First-principles data

r2SCAN meta-GGA run on Zr₂VGaN (Cmc2₁) finished: volume of the unit cell (20 atoms) = 306.1 Å³